- AlGaSSe2 (space group Cm), Cm order with 57% unlike pairs: r²SCAN E_f -0.9 eV per atom
- Li₂MnSnBr₆ (space group #146): r2SCAN+U+rVV10 E_f -1.3 eV per atom
- Cu2AgIn3 (space group Cmmm): r²SCAN E_f 0.0 eV per atom
- In2SiTe5 (space group C2221): r2SCAN+rVV10 E_f -0.3 eV per atom
- C₁₆H₁₆I₂O₁₄Zn₂ (space group #5): r2SCAN+rVV10 E_f -0.7 eV per atom
- BaIr₂Al₉ (space group #191): r²SCAN E_f -0.6 eV per atom
- CuTi(PO₄)₂ (space group #1): r²SCAN E_f -2.3 eV per atom
- Zr₄GaSnN₂ (space group #187): r2SCAN+SOC E_f -1.2 eV per atom
- Ta4W3Mn (space group P4/mmm): r²SCAN E_f -0.1 eV per atom
- CuAl₃As₂Se₂ (space group #115): HSE06 E_f -0.7 eV per atom
- CuCo₂Sn₂ (space group #51): r²SCAN (remark: doubtful: it includes the strain energy of another functional's geometry) E_f 0.0 eV per atom
- Ta₃CN₂ (space group #8): PET-OMAD-S (machine-learned potential) E_f -1.0 eV per atom
- BaCaSn₂Te₂O₁₂ (space group #149): r²SCAN E_f -2.0 eV per atom
- Na₃Cu₉Hf₄Ti₂O₁₈ (space group #20), treated as non-magnetic: HSE06 E_f -2.2 eV per atom
- Ca₂Co₂Cu (space group #71): PBEsol E_f 0.1 eV per atom
- AgGa2AsSe2 (space group I-4m2): LDA (remark: doubtful: it includes the strain energy of another functional's geometry) E_f -0.3 eV per atom
- LaO₂ (space group #139): r²SCAN E_f -2.6 eV per atom
- La₂Ni₄ZnGe₃ (space group #115): r²SCAN E_f -0.6 eV per atom
- BaGaAs (space group #8): r2SCAN+rVV10 E_f -0.9 eV per atom
- Au₅Bi₆ (space group #12): r2SCAN+rVV10 E_f 0.0 eV per atom
- V₂WAl (space group #123): r²SCAN E_f -0.2 eV per atom
- Ga2Al3P3Sb2 (space group R3m): r²SCAN E_f -0.4 eV per atom
- AgPuF₆ (space group #163): r2SCAN+U E_f -2.8 eV per atom
- Mg₂RhPt (space group #123): r²SCAN E_f -0.7 eV per atom
- Th₇Os₃ (space group #186): r²SCAN E_f -0.3 eV per atom
- CrTeI (space group P3m1): r2SCAN+rVV10 E_f -0.5 eV per atom
- Ba2AgAu2 (space group C2/m): r²SCAN E_f -0.7 eV per atom
- Mo4Ir3Ni3 (space group P3m1): MACE-MPA-0 (machine-learned potential) E_f 0.1 eV per atom
- Zr4Ti4Si3Ge (space group I4mm): PET-OMAD-S (machine-learned potential) E_f -0.8 eV per atom
- Zr₂AuAl (space group #47): r²SCAN E_f -0.5 eV per atom
- Ag3CoBr2Cl6 (space group P-1): r2SCAN+U E_f -0.6 eV per atom
- GdMnON (space group #129): r²SCAN E_f -2.0 eV per atom